Simulation summary

With r2SCAN, we obtain for Sn<sub>7</sub>Ga (P-43m, no. 215) a r2SCAN resistivity of a square wire of width 8 nm at 300 K of 67.5 μΩ cm.